Simulation summary

spin-polarised G0W0@r2SCAN (with r2SCAN+U's spin-orbit coupling added) gives TiVO3 in R3c (start: r²SCAN) a CBM exchange splitting Δ_ex (G₀W₀/r²SCAN + SOC) of 0.00 eV and an energy of the lowest unoccupied d level above the conduction band minimum (G0W0 on r2SCAN, with SOC) of 0.00 eV.